First-principles data

Ta2Te (C2/m)
functional: r²SCAN
elastic constant (C44): 70.8 GPa
elastic constant (C66): 72.3 GPa

RaSr2(PO4)2 (R-3m)
functional: r²SCAN
r2SCAN gap without the coupling: 6.06 eV

C7H6Cl2O3S (P-1)
functional: r²SCAN+rVV10
elastic constant (C44): 10.1 GPa
elastic constant (C55): 5.3 GPa
elastic constant (C66): 5.4 GPa
elastic constant (C14): 1.4 GPa
elastic constant (C15): 2.5 GPa
elastic constant (C16): 0.4 GPa

BaAlAu2Ga (I-4m2)
functional: HSE06
theoretical band gap: 0.00 eV

BeCdSi2P4 (I-4)
functional: LMBJ
remark: doubtful
mean electron effective mass: 0.38 m_e

TmVO3 (Pnma)
functional: r²SCAN
bulk modulus: 207 GPa

Nd2ONBr (P3m1)
functional: r²SCAN
electrons per atom (filled shells, Br 4p): 5.4
band centre from the valence band top (filled shells, Br 4p): -3.35 eV

PdCu4Zn5 (P4/mmm)
functional: r²SCAN
elastic constant (C11): 143 GPa
elastic constant (C12): 138 GPa
elastic constant (C13): 135 GPa
elastic constant (C33): 149 GPa
elastic constant (C44): 94.2 GPa
elastic constant (C66): 94.4 GPa

rock-salt LaTe (Fm-3m)
functional: optB88-vdW
formation energy: -1.63 eV/atom
lab value: formation enthalpy = -279.2 kJ/mol (298 K, Knudsen effusion mass spectrometry)

ZnGa2Al2 (Ibam)
functional: r²SCAN
resistivity times mean free path along worst axis: 13.6 ×10⁻¹⁶ Ω m²

Lu2Sn2O7 (Fd-3m), Cd substituting for Lu, 1 in 8
functional: r²SCAN+rVV10
remark: doubtful: the moment doesn't fit the electron count, so bands are partly filled on this k-mesh
net spin moment of the cell: 0.673 μB
largest spin moment on one atom: 0.057 μB

KBiS2 (R-3m)
functional: r²SCAN + SOC
remark: The undoped crystal's own electrons and holes change the coefficient by 10 μV/K or more up to 10¹⁸ per cm³ at 900 K, and the second set's often at heavier doping and lower temperature too. Those values hang on the gap, and on giving electrons and holes the same relaxation time. r2SCAN usually makes a gap too narrow. HSE06 gives these bands a gap of 1.54 eV
undoped Seebeck coefficient with scattering by density of states (900 K): -639 μV/K